First-principles data

Compound, Symmetry, Functional, Remark, Result
KO5TeV, Pna2_1, r²SCAN, -, EST (electron) 0.93 eV; self-trapped electron level depth 1.95 eV; depth of the self-trapped electron level on V 1.95 eV
Ba2BiInO6, R-3, r²SCAN, no self-trapped carrier was found, EST (electron) 0.00 eV
brannerite-type ZnV2O6, C2/m, r²SCAN, -, EST (electron) 0.42 eV; self-trapped electron level depth 1.14 eV; barrier height E_hop for site-to-site electron hopping 0.13 eV
LuMo2O8Rb, P-3m1, r²SCAN, -, EST (electron) 0.70 eV; self-trapped electron level depth 1.82 eV; depth of the self-trapped electron level on Mo 1.82 eV
NaO8Rb3W2, P-3m1, r²SCAN, -, EST (electron) 1.21 eV; self-trapped electron level depth 2.80 eV; depth of the self-trapped electron level on W 2.80 eV
KMoNaO4, Cmcm, r²SCAN, -, EST (electron) 1.19 eV; self-trapped electron level depth 2.64 eV; depth of the self-trapped electron level on Mo 2.64 eV